Computed values

Ni(111) on BaO(001) (rock salt structure) by r2SCAN+rVV10 (remark: this method failed a lab check: a work of adhesion's change between two substrates) → work of separation 1.02 J/m², work of adhesion (at most twice the metal's surface energy) 1.02 J/m², contact angle 126 degrees
Cd2Zn2SeTe3 (No. 8) by SOGGA (remark: doubtful: it includes the strain energy of another functional's geometry) → formation energy -0.37 eV/atom
GaRhO4 (No. 14) by r2SCAN meta-GGA → nearest neighbours (Rh–O) 1.93 Å, nearest neighbours (Ga–O) 1.94 Å
HgHS (P21/c) by r2SCAN+rVV10 → magnetic moment 0.00 μB/atom
CuGaRhO4 (No. 91), at 300 K by r2SCAN meta-GGA → frequency below which heat is carried in 100 nm grains (50%) 69 cm-1, frequency below which heat is carried in 100 nm grains (90%) 189 cm-1
Sr2MoO4 (No. 71) by r2SCAN+U (remark: metallic, and in good metals electrons carry most of the heat) → bulk over shear modulus 1.89, longitudinal sound speed 6.59 km/s, transverse sound speed 3.67 km/s, mean sound speed 4.08 km/s, Debye temperature 501 K, minimum lattice thermal conductivity 1.3 W/(m K)
Sc2RuAgC (No. 123) by DFT (PBEsol) → volume 15.8 Å³/atom
MoSi2 (No. 66) by r2SCAN meta-GGA (remark: without scattering by electrons) → lattice thermal conductivity along a at 300 K by the Boltzmann equation in r2SCAN 27.07 W/(m K), lattice thermal conductivity along b at 300 K by the Boltzmann equation in r2SCAN 23.83 W/(m K), lattice thermal conductivity along c at 300 K by the Boltzmann equation in r2SCAN 19.60 W/(m K), mean lattice thermal conductivity with one isotope of each element at 300 K by the Boltzmann equation in r2SCAN 27.22 W/(m K), lattice thermal conductivity in its best direction at 300 K by the Boltzmann equation in r2SCAN 27.07 W/(m K) [measured: MoSi2 (I4/mmm): thermal conductivity 60 W/(m K) (ceramic, 298 K, dense, fine-grained, typical value); MoSi2 (tetragonal, I4/mmm): thermal conductivity 58.8 W/(m K)]
KCu7S4 (No. 1) by r2SCAN meta-GGA → formation energy -0.38 eV/atom
double perovskite La2MgPtO6, magnesium-on-platinum antisite, in the growth that favours it most by r2SCAN with HSE06 band edges (remark: further charges may be stable) → formation energy with Fermi level at valence band top (charge -1) 2.40 eV, formation energy with Fermi level at valence band top (charge -2) 3.01 eV
C16H4N2S2F6 (No. 2) by r2SCAN+rVV10 → distance to the next valence band 0.82 eV
BiScS3 (R3c) by Boltzmann equation in r2SCAN+rVV10 → share of the lattice thermal conductivity that is tunnelling between modes at 300 K by the Boltzmann equation in r2SCAN 13.85 %, ratio of the best direction's lattice thermal conductivity to the worst's at 300 K by the Boltzmann equation in r2SCAN 1.25, lattice thermal conductivity in its worst direction at 300 K by the Boltzmann equation in r2SCAN 2.40 W/(m K), mean width of the phonons, as a share of their frequency, at 300 K by the Boltzmann equation in r2SCAN 3.41 %, mean lattice thermal conductivity at 300 K by the Boltzmann equation in r2SCAN 2.60 W/(m K)
Pb4SSe2Te (No. 10), -1.6% biaxial strain in the (001) plane by r2SCAN meta-GGA → lowest optical phonon at the zone centre (negative if imaginary) -54.74 cm⁻¹
Co4RhNiAl6 (Imm2) by DFT (PBEsol) → magnetic moment 0.06 μB/atom
Rb2W3O9(SeO3) (No. 173) by r2SCAN meta-GGA → magnetic moment 0.00 μB/atom
CaMnTi8(PO4)12 (No. 148) by r2SCAN+U → log moment slope with log volume 0.00, hydrostatic bulk modulus 88.2 GPa
MoSe3 (Imma) by PET-MAD-S 1.6 (machine-learned potential) → lowest optical phonon at the zone centre (negative if imaginary) 35.03 cm⁻¹
ScCl3 (No. 148), n-type carriers by HSE06 + spin-orbit coupling → Seebeck coefficient at 600 K (doping 1e+18 per cm³) -839 μV/K, Seebeck coefficient at 600 K (doping 1e+19 per cm³) -641 μV/K, Seebeck coefficient at 600 K (doping 1e+20 per cm³) -442 μV/K, Seebeck coefficient at 600 K (doping 1e+21 per cm³) -242 μV/K
La3Pd2Pt (Cmmm) by r2SCAN meta-GGA → interband ε2 (0.5 eV) 28, interband ε2 (0.75 eV) 10, interband ε2 (1 eV) 6.4, interband ε2 (1.25 eV) 5.5, interband ε2 (1.5 eV) 9.6, interband ε2 (2 eV) 17
β-Ga2O3 (No. 12), copper substitutional on gallium, site 4i at 0.34 0 0.19 by r2SCAN with HSE06 band edges (remark: further charges may be stable) → zero phonon line (hole capture at charge -1) 2.65 eV, relaxation energy (hole capture at charge -1) 0.82 eV, mean phonon energy (hole capture at charge -1) 56 meV, lower bound on the Huang Rhys factor (hole capture at charge -1) 14.7, classical barrier to nonradiative capture (hole capture at charge -1) 1.01 eV, emission peak if radiative (hole capture at charge -1) 1.82 eV
SrRhGa (Pnma) by r2SCAN meta-GGA → width of hyperbolic range 0.00 eV, mean interband ε2 from 800 to 2500 nm 32
Rh2Ge3Te3 (No. 148), (10-11) face by r2SCAN+rVV10 → surface energy 0.95 J/m2
Cs2TlSbF6 (R3) by r2SCAN meta-GGA → hole mass (in the ab plane) 1.4 m_e, hole mass (along c) 1.7 m_e
Y12Co6Pb (Im-3) by r2SCAN meta-GGA → mean Bader charge (Y) 1.25 e, mean Bader charge (Co) -1.87 e, mean Bader charge (Pb) -2.33 e
SrCu4SbP2 (No. 123) by r2SCAN meta-GGA → width of hyperbolic range 0.00 eV, mean interband ε2 from 800 to 2500 nm 28
Mg2Si (No. 225), +3% biaxial strain in the (110) plane, other dimensions held by HSE06 hybrid DFT → lowest optical phonon at the zone centre (negative if imaginary) 235.2 cm⁻¹
glassy Sn0.8In0.2O1.9 by r2SCAN+rVV10 (remark: a learned potential made the glass) → density 6.541 g/cm³, Young's modulus 115.072 GPa, mean coordination of the cations 5.861, mean bond length 2.085 Å, formation energy -1.733 eV/atom
LiEuPS4 (I41/acd) by r2SCAN meta-GGA → rms displacement at 298 K (Li, c) 0.209 Å, rms displacement at 298 K (Li, perpendicular to c) 0.154 Å, rms displacement at 298 K (Eu, c) 0.119 Å, rms displacement at 298 K (Eu, perpendicular to c) 0.124 Å, rms displacement at 298 K (P, c) 0.108 Å, rms displacement at 298 K (P, perpendicular to c) 0.104 Å
Ca2Co12P7 (P-6) by r2SCAN+DMFT at 600 K with a fixed double counting, paramagnetic, with an assumed rate for phonons → resistivity at 600 K by DMFT 193 μΩ cm
BaMnSnSe4 (No. 43) by r2SCAN+rVV10 → energy above hull 0.0 meV/atom, cohesive energy 4.03 eV/atom, density 4.88 g/cm³, formation energy with spin-orbit coupling -1.175 eV/atom [measured: density 4.887 g/cm³ (orthorhombic, calculated from X-ray cell)]
Ba2MgC6O6N6 (R-3) by r2SCAN meta-GGA → rms displacement at 298 K (Ba, c) 0.107 Å, rms displacement at 298 K (Ba, perpendicular to c) 0.085 Å, rms displacement at 298 K (Mg, c) 0.095 Å, rms displacement at 298 K (Mg, perpendicular to c) 0.084 Å, rms displacement at 298 K (C, c) 0.098 Å, rms displacement at 298 K (C, perpendicular to c) 0.077 Å
NbAu2(11-20) (P6/mmm)/Co2MnGe(110) (Fm-3m) by r2SCAN+rVV10 → work of separation 3.83 J/m², shortest distance across 2.64 Å, contact potential 0.394 eV